Compound, Symmetry, System, Theory, Remark, Result
antipolar orthorhombic ZrO2, -, "Ta_Zr center, optimal growth conditions for forming the defect", r2SCAN with HSE06 band edges, -, formation energy with Fermi level at valence band top (charge +1) -3.83 eV; formation energy with Fermi level at valence band top (charge -1) 5.86 eV
Co2AuTa4Se12, C2/m, -, r2SCAN+rVV10, -, plasma frequency 1.84 eV; rms Fermi velocity 3.55 ×10⁵ m/s; resistivity times mean free path 55.4 ×10⁻¹⁶ Ω m²; lowest plasma frequency 0.83 eV; highest plasma frequency 2.89 eV; resistivity times mean free path along best axis 24.9 ×10⁻¹⁶ Ω m²
MoSb2Se, P21/c, -, r²SCAN, -, states at Fermi level with spin-orbit coupling 0.23 per eV per atom
SiGe5O12, P1, -, PBEsol, -, mean electronic relative permittivity 3.067; long-wavelength refractive index (mean over directions) 1.751
GdMo2SbO9, C2/c, -, r²SCAN, -, "sizes of spin moments (with spin-orbit coupling, Gd) 6.86 μB; net spin moment (with spin-orbit coupling) 6.97 μB per formula unit"
CdZn4Se5, R3m, Nd_Cd center, HSE06, 4f levels left out, transition level above valence band (+1/0) 1.89 eV; transition level below conduction band (+1/0) 0.02 eV
SrNbNO2, I4cm, uniaxial strain ε = +1% along [110], r²SCAN, without LO-TO splitting, highest zone-center phonon frequency 929 cm⁻¹
CaNi2(VO)2(PO4)4, Pmc21, -, r2SCAN+U shifted to the HSE06 gap, -, refractive index at 589 nm (along a) 1.97; refractive index at 589 nm (along b) 2.04; refractive index at 589 nm (along c) 2.25
VSe, P63/mmc, "ε = +2% along [0001], all other strain components zero", r²SCAN, not the ground state, lowest optical phonon at the zone centre (negative if imaginary) 144.0 cm⁻¹
Cs2Rb4ZnFeO5, Cm, -, r2SCAN+U, -, mean Bader charge (Cs) 0.78 e; mean Bader charge (Rb) 0.80 e; mean Bader charge (Zn) 1.07 e; mean Bader charge (Fe) 1.13 e; mean Bader charge (O) -1.39 e
CsKAuP, P21/m, -, r2SCAN+D3(BJ)-ATM, -, formation energy -0.58 eV per atom
Ni (100) on top of CaMnO3 (010), -, -, r2SCAN+rVV10, -, shortest distance across 1.87 Å; interface dipole -1.06 eV
Mg2ZnCrN4, I-42m, -, HSE06, -, calculated band gap 1.91 eV
C6H12O6, P-1, -, HSE06, -, calculated least direct gap 7.16 eV; calculated band gap with spin-orbit coupling 7.06 eV
Zr2MnFe3, R-3m, -, r²SCAN, -, density 7.41 g/cm³; energy above competing phases 5 meV/atom; cohesive energy 4.95 eV/atom; states at Fermi level 0.34 per eV per atom
Mg3IrAg2In3, P-62m, -, r²SCAN, -, "electrons per atom (filled shells, Ir 5d) 8.5; band centre from the Fermi level (filled shells, Ir 5d) -2.38 eV; electrons per atom (filled shells, Ag 4d) 9.8; band centre from the Fermi level (filled shells, Ag 4d) -5.43 eV; electrons per atom (filled shells, In 5s) 1.4; band centre from the Fermi level (filled shells, In 5s) -5.78 eV"
PdGa5 on SiGe(001), -, -, r²SCAN, -, interface energy 0.67 J/m²
Zn2GaO2N, Cmc21, self-trapped hole, r²SCAN, -, trapping energy 0.08 eV; level above valence band 0.45 eV; distortion energy 0.37 eV
Ni2Se3, P-31c, -, r2SCAN+rVV10, -, plasma frequency along a 2.40 eV; plasma frequency along b 2.40 eV; plasma frequency along c 3.21 eV; highest plasma frequency of any direction 3.21 eV
MoFeB, Pnma, -, r²SCAN, -, net magnetic moment 0.00 μB per atom
K, Im-3m, -, r²SCAN, -, root mean square Fermi speed 0.84 ×10⁶ m/s; coupling weighted logarithmic mean phonon energy 6.4 meV; coupling weighted root mean square phonon energy 7.4 meV; lambda times mean square phonon energy 5.7 meV²; phonon energy below which half of lambda lies 7.8 meV; highest phonon energy 9.8 meV
C12H12CdCl2N2O2, P-1, "H vacancy, site 2i at 0.08 0.91 0.7", r2SCAN+rVV10 with HSE06 band edges, -, zero phonon line (hole capture at charge 0) 2.09 eV
Na2YBiSe4, P2/m, -, r²SCAN, -, lowest optical phonon at the zone centre (negative if imaginary) 53.35 cm⁻¹
FrEuPS4, P21/m, -, r2SCAN+rVV10 shifted to the HSE06 gap, -, calculated onset above band gap 0.22 eV; onset of direct absorption at 10 per μm 5.44 eV; direct absorption at 589 nm 0.00 per μm; efficiency of an ideal solar cell 0.5 μm thick by direct absorption 15.0 %
LaRh2Si2, I4/mmm, -, r²SCAN, -, plasma energy 4.1 eV; root mean square Fermi speed 0.47 ×10⁶ m/s; states of both spins at Fermi level 0.51 per eV per atom; electron phonon coupling lambda 0.43; transport electron phonon coupling 0.41; phonon energy below which half of the transport coupling lies 19 meV
NiCu3, P63/mmc, -, r²SCAN, -, resistivity times mean free path along worst axis 8.78 ×10⁻¹⁶ Ω m²
Y3Cu7Al2, R-3m, -, r²SCAN, -, mean Bader charge (Y) 1.57 e; mean Bader charge (Cu) -0.97 e; mean Bader charge (Al) 1.05 e
LaAg3Sn2, C2/m, -, r²SCAN, -, resistivity times mean free path along worst axis 43.4 ×10⁻¹⁶ Ω m²
(210) Ba4TiAs4 surface, P-43n, "top layer BaAs (out of Ba5As), then Ba4As (out of Ba5As), BaAs, BaAs5, Ti, Ba5As (out of Ba5As2) and Ba2As5, from the bulk band edges", r2SCAN+rVV10, -, surface electron affinity 2.09 eV
La6NiBi2, P-62m, -, r2SCAN+rVV10, -, formation energy -0.65 eV per atom
non-crystalline Al–O (40 at.% Al and 60 at.% O), -, "Se_Al center, average over substitution sites, Fermi energy at Ev, relative to fcc aluminum and trigonal selenium", r²SCAN, the same calculation in HSE06 failed its lab check; a learned potential made the glass, formation energy (charge +3) 7.51 eV; formation energy (charge +2) 6.69 eV; formation energy (charge +1) 6.18 eV; formation energy (charge 0) 8.14 eV
Rb2LiMoF6, Fm-3m, same cell size and shape as K2LiMoF6, r²SCAN, -, lowest optical phonon at the zone centre (negative if imaginary) 108.2 cm⁻¹